- In2Sn [C2/m]: DFT-r2SCAN unit cell volume 328.1 Å³, number of atoms in the cell 12
- K2CdF2I2 [P4/mmm]: rev-vdW-DF2 unit-cell volume (7 atoms) 213.6 Å³
- Cu2FCl [P4/mmm]: PET-MAD-S 1.6 (machine-learned potential) unit cell volume 55.59 Å³, number of formula units Z 1, volume per atom 13.90 Å³
- Ni12AlBi3 [P4/mmm]: r2SCAN+rVV10 unit-cell volume 204.1 Å³, number of formula units Z 1
- TiPdIn [P63/mmc]: DFT-PBEsol volume of the conventional unit cell (Z = 2) 101.0 Å³
- HfCo6Sn [P4/mmm]: DFT-r2SCAN (remark: doubtful) unit-cell volume 105.1 Å³, number of formula units Z 1
- chalcopyrite CuFeS2: HSEsol unit cell volume (16 atoms) 287.2 Å³
- La4Cu [I4/m]: DFT-r2SCAN volume of the unit cell 327.0 Å³, number of formula units Z 2, volume per atom 32.70 Å³
- CuSc23Se24S24 [P1]: DFT-r2SCAN cell volume 1552 Å³, number of atoms in the cell 72
- VRu [P4/mmm]: DFT-HSE06 volume of the unit cell 26.18 Å³, number of formula units Z 1
- Pd [R-3m]: MEAM (force field) unit-cell volume (hexagonal axes) 132.5 Å³, number of atoms in the cell 9
- CuAu-ordered Ga2AsSb [P-4m2]: DFT-r2SCAN unit cell volume 102.9 Å³, number of atoms in the cell 4